Calculations on Ca2PI in R-3m with derived from a search for surface states (r2SCAN) yield a bulk bandgap retention at the surface with a semilocal functional of 99 %.